Computed values

formula & space group & method & result \\
\hline
LiZnP & F-43m & revPBE & unit-cell volume (12 atoms) 195.9 Å³; volume per atom 16.32 Å³ \\
ScGa3H & Pm-3m & r2SCAN & unit-cell volume 72.60 Å³; number of atoms in the cell 5; volume per atom 14.52 Å³ \\